DFT results

## SnLa3 (space group Pm-3m)
DFT-r2SCAN results
cell volume V (Z = 1): 128.3 Å³

## ZnSc3B5 (space group P-3m1)
DFT-r2SCAN results
cell volume V: 205.9 Å³
number of atoms in the cell: 18

## CdPb4Se5 (space group I4/mmm)
PET-OMat-S (machine-learned potential) results
cell volume V (20 atoms): 578.4 Å³
volume per atom: 28.92 Å³

## AlMoB3 (space group Cm)
DFT-PBEsol results
cell volume V (Z = 2): 101.0 Å³
volume per atom: 10.10 Å³

## Ac3Pa2N5S2 (space group I4/mmm)
DFT-r2SCAN results
cell volume V (24 atoms): 483.1 Å³

## Sb4TeSe3I4 (space group P3m1)
r2SCAN+D3(BJ) results
cell volume V: 406.9 Å³
number of formula units Z: 1

## ZnTa2N4 (space group Fd-3m)
HISS results
cell volume V: 658.7 Å³
number of atoms in the cell: 56

## Mo2SeTe3 (space group P3m1)
DFT (LDA) results
cell volume V: 140.5 Å³
number of atoms in the cell: 6

## NbTaN2 (space group Imm2)
DFT-PBE results
cell volume V (8 atoms): 87.40 Å³

## SnIn2 (space group Fm-3m)
vdW-DF-cx results
cell volume V (Z = 4): 371.1 Å³

## zinc hydroxyfluoride (Zn(OH)F) (space group R3m)
r2SCAN+rVV10 results
cell volume V (hexagonal axes, 12 atoms): 119.6 Å³
volume per atom: 9.970 Å³

## Ba5Ca (space group P4/mmm)
DFT-PBEsol results
cell volume V (Z = 1): 331.2 Å³

## cubic perovskite strontium metasilicate
DFT-PBEsol results
cell volume V (5 atoms): 48.94 Å³

## Be2HgCdS4 (space group P3m1)
PET-MAD-S 1.6 (machine-learned potential) results
cell volume V: 157.4 Å³
number of formula units Z: 1
volume per atom: 19.67 Å³

## InHgAgI6 (space group C2)
DFT-PBE results
cell volume V: 3119 Å³
number of atoms in the cell: 36
volume per atom: 86.64 Å³

## RhMo (space group Cmmm)
DFT-HSE06 results
cell volume V: 56.93 Å³
number of formula units Z: 2

## SnHfSr2O6 (space group Fm-3m)
DFT-PBEsol results
cell volume V: 542.4 Å³
number of formula units Z: 4

## Ti2GaSiN5 (space group C2/c)
DFT-r2SCAN results
cell volume V: 754.6 Å³
number of atoms in the cell: 72

## Ni2Na2K4O5 (space group P42/mnm)
PBE+U results
cell volume V: 470.3 Å³
number of formula units Z: 2

## MoWTe3Se (space group P-6m2)
r2SCAN+rVV10 results
cell volume V: 291.8 Å³
number of formula units Z: 2
volume per atom: 24.32 Å³

## ZnMgB4C4 (space group P2/m)
DFT-PBE results
cell volume V: 93.83 Å³
number of formula units Z: 1

## sodium pyrosulfate (Na2S2O7) (space group C2)
DFT-PBE results
cell volume V: 309.1 Å³
number of formula units Z: 2

## Rb2CeSc2S6 (space group C2/m)
r2SCAN+rVV10 results
cell volume V: 598.4 Å³
number of atoms in the cell: 22

## Zr2Hf2CN3 (space group P-3m1)
SevenNet-0 (machine-learned potential) results
cell volume V: 97.66 Å³
number of atoms in the cell: 8

## RbTa(PO4)2 (space group P-3)
DFT-r2SCAN results
cell volume V: 189.0 Å³
number of formula units Z: 1
volume per atom: 15.75 Å³

## Pb5Ge2Si3 (space group R3m)
DFT-PBEsol results
cell volume V (hexagonal axes): 829.6 Å³
number of formula units Z: 3

## LiVS2 (space group C2/m)
PET-OMat-S (machine-learned potential) results
cell volume V: 118.6 Å³
number of formula units Z: 2
volume per atom: 14.82 Å³

## HgAgLiSiSe3Te (space group P1)
optB86b-vdW results
cell volume V (Z = 1): 209.9 Å³
volume per atom: 26.24 Å³

## AlMoNbC (space group P-6m2)
SevenNet-0 (machine-learned potential) results
cell volume V (Z = 2): 113.8 Å³
volume per atom: 14.22 Å³

## CuNi3Pt2 (space group P2/m)
DFT (LDA) results
cell volume V: 71.42 Å³
number of atoms in the cell: 6

## Hf2S3Se (space group Cm)
PBEsol+D3(BJ) results
cell volume V: 251.0 Å³
number of formula units Z: 2
volume per atom: 20.92 Å³

## Au8Ag2InGa (space group P2/m)
PET-MAD-S 1.6 (machine-learned potential) results
cell volume V: 213.7 Å³
number of formula units Z: 1
volume per atom: 17.80 Å³